crystal, space group, system, experimental value, functional, remark, result
tetragonal AuCu3Pd2, #123, -, -, DFT (r2SCAN), -, absorption of a small sphere in water (400 to 700 nm) 21 μm²/μm³; absorption of a small sphere in water (700 to 1350 nm) 4.3 μm²/μm³
tetragonal In3Au, #86, -, -, DFT (r2SCAN), -, net moment 0.00 μB/atom
rhombohedral BiSrO3, #146, -, -, DFT (r2SCAN), -, mean electron mass 3.70 m_e
dmitryivanovite (calcium monoaluminate), -, "N substituting for O, 4e position (0.21, 0.07, 0.04), grown under conditions most conducive to this defect", -, r2SCAN with HSE06 band edges, -, formation energy with Fermi level at valence band top (charge +2) 0.21 eV; formation energy with Fermi level at valence band top (charge 0) 2.41 eV; formation energy with Fermi level at valence band top (charge -1) 5.45 eV
Ti2WAl, Fm-3m, "(110) surface, 6.7 Å film", -, DFT (r2SCAN), -, surface energy 2.35 J/m2
MgNbVIr3Sb3, Cm, -, -, DFT (r2SCAN), -, net moment 0.00 μB/atom
orthorhombic Cu2AgF8, #23, -, -, DFT (r2SCAN), -, energy of formation -1.44 eV/atom
Ba6Rh2P, C2/m, -, -, r2SCAN+rVV10, -, "electrons per atom (filled shells, Ba 5p) 6.0; band centre from the Fermi level (filled shells, Ba 5p) -14.13 eV; electrons per atom (filled shells, Rh 4d) 9.1; band centre from the Fermi level (filled shells, Rh 4d) -1.76 eV; electrons per atom (filled shells, P 3p) 4.9; band centre from the Fermi level (filled shells, P 3p) -2.23 eV"
trigonal Ga4Al2As3Bi3, #156, -, -, DFT (PBEsol), -, shear modulus (Hill average) 25.14 GPa; Young's modulus (Hill average) 65.00 GPa; elastic constant C11 87.95 GPa; elastic constant C12 39.14 GPa; elastic constant C13 29.19 GPa; elastic constant C33 99.74 GPa
triclinic iron titanium trioxide, #1, -, "FeTiO3 (ilmenite, R-3): bulk modulus 170 GPa (298 K)", r2SCAN+U, -, gap slope with pressure -14.8 meV/GPa; calculated gap slope with log volume 2.70 eV; calculated least direct gap slope with log volume 2.61 eV; log moment slope with log volume 0.05; hydrostatic bulk modulus 182 GPa
orthorhombic PtAgIrNb, #47, -, -, DFT (r2SCAN), -, volume 15.8 Å³/atom
tetragonal CuSr2O2Br2, #139, 300 K, -, r2SCAN+rVV10, -, lattice thermal conductivity (a) 5.5 W/(m K); lattice thermal conductivity (b) 5.5 W/(m K); lattice thermal conductivity (c) 1.1 W/(m K)
monoclinic Ti3Te2Se2, #12, -, -, DFT (r2SCAN), -, "sizes of spin moments (with spin-orbit coupling, Ti) 0.76 μB; net spin moment (with spin-orbit coupling) 0.95 μB per formula unit"
monoclinic erbium oxide hydroxide, #11, -, -, DFT (r2SCAN), -, electron Frohlich coupling 2.35; electron polaron binding 150 meV; electron polaron mass 0.72 m_e; hole Frohlich coupling 4.68; hole polaron binding 312 meV; mean longitudinal polar phonon 62 meV
Cu4TiSe4, I-42m, -, -, DFT (r2SCAN), -, energy above hull 0.0 meV/atom; cohesive energy 3.96 eV/atom; density 5.78 g/cm³
Ti4PtGa, I422, -, -, MS-B86bl, doubtful: it includes the strain energy of another functional's geometry, energy of formation -0.50 eV/atom